First-principles data

TlAlGeO4 (P31c); r2SCAN shifted to the HSE06 gap; refractive index at 589 nm (across c): 1.84; refractive index at 589 nm (along c): 1.82
SrAs (P-62m), at 600 K; r2SCAN+rVV10; lattice thermal conductivity: 2.2 W/(m K); isotopically pure lattice thermal conductivity: 2.2 W/(m K); lattice thermal conductivity in 100 nm grains: 1.8 W/(m K); lattice thermal diffusivity: 1.6 mm²/s; isochoric heat capacity: 1.35 MJ/(m³ K); heat capacity weighted anharmonic linewidth percent of frequency: 2.9
Nb2VSi6 (#21); DFT (r2SCAN); net moment: 0.00 μB/atom
Mg3Ag7In2 (#139); DFT (r2SCAN); colour CIELAB (L*): 82; colour CIELAB (a*): -2; colour CIELAB (b*): -8; colour CIELAB (C*): 9
InAs0.0625P0.9375/In0.75Ga0.25As0.375P0.625 heterojunction, strained to In0.5Ga0.5As (001); HSE06+SOC; electron barrier from the first layer into the second: -0.088 eV; hole barrier from the first layer into the second: -0.164 eV; calculated first layer's gap: 1.313 eV; calculated second layer's gap: 1.061 eV
ScPd12Bi3 (#123); DFT (r2SCAN); nearest neighbours (Pd–Pd): 2.80 Å; nearest neighbours (Sc–Pd): 2.80 Å; nearest neighbours (Pd–Bi): 2.88 Å
Mg2RhZn6 (#136); DFT (r2SCAN); reflectance (450 nm): 62 %; reflectance (550 nm): 66 %; reflectance (633 nm): 71 %; reflectance (650 nm): 71 %
(H3O)UVO6 (#14); r2SCAN+rVV10; field gradient Vzz (U): 89.7 ×10²¹ V/m²; field gradient's asymmetry (U): 0.41; field gradient Vzz (V): 1.07 ×10²¹ V/m²; field gradient's asymmetry (V): 0.52; quadrupole coupling size (V): 1.35 MHz; highest NQR line (V): 0.281 MHz
LiAcTh2N4 (Cmcm); DFT (r2SCAN); field gradient Vzz (Li): 0.13 ×10²¹ V/m²; field gradient's asymmetry (Li): 0.71; quadrupole coupling size (Li): 0.126 MHz; highest NQR line (Li): 0.068 MHz; field gradient Vzz (Ac): 16.0 ×10²¹ V/m²; field gradient's asymmetry (Ac): 0.14
C10H26O6P2Sn (P-1); hybrid DFT (HSE06); calculated least direct gap: 6.94 eV; calculated band gap with spin-orbit coupling: 6.87 eV; calculated least direct gap with spin-orbit coupling: 6.94 eV
SrRuO4 (I41/amd); DFT (r2SCAN); energy above hull: 28 meV/atom; cohesive energy: 5.02 eV/atom; density: 4.21 g/cm³
Rh2Si (#62); vdW-DF2; net moment: 0.00 μB/atom
Hg2CdS3 (#9); r2SCAN+rVV10 (remark: without LO-TO splitting); top optical phonon: 296 cm-1
Hf6GaAs2 (P-62m); DFT (r2SCAN); mean Bader basin volume (Hf): 17.3 Å³; mean Bader basin volume (Ga): 20.4 Å³; mean Bader basin volume (As): 24.5 Å³
rutile HfO2 (P42/mnm), F on O's site; r2SCAN with HSE06 band edges; emission width at 300 K (hole capture at charge 0): 0.63 eV
Hf2CN (R-3m); DFT (r2SCAN); calculated band gap: 0.00 eV